According to DFT (PBEsol), BeCd₃Te₄ (R3m, No. 160) has a unit cell volume (hexagonal axes, Z = 3) of 748.6 Å³. According to DFT-LDA, Ni₃CoSiGe (P3m1, No. 156) has a unit cell volume (Z = 1) of 63.48 Å³. According to rev-vdW-DF2, C₃S₈ (P1̄, No. 2) has a unit cell volume of 439.5 Å³, a number of atoms in the cell of 22 and a volume per atom of 19.98 Å³. According to r2SCAN+rVV10, Mn₃Nb₂Ge (R3̄m, No. 166) has a unit-cell volume (hexagonal axes, Z = 3) of 251.9 Å³ and a volume per atom of 13.99 Å³. At the r2SCAN meta-GGA level, Cd₄Mg₁₃Tl₂Te₁₈ (Pmm2, No. 25) shows a unit-cell volume (37 atoms) of 1272 Å³. At the r2SCAN meta-GGA level, ZnCuKF₆ (R3̄, No. 148) shows a volume of the conventional unit cell (hexagonal axes, Z = 6) of 715.5 Å³ and a volume per atom of 13.25 Å³. According to r2SCAN meta-GGA, VTi₄C₅ (I4/mmm, No. 139) has a cell volume of 197.4 Å³ and a number of atoms in the cell of 20. According to DFT-LDA, HgCdS₂ (P3m1, No. 156) has a conventional cell volume of 290.3 Å³ and a number of formula units Z of 3.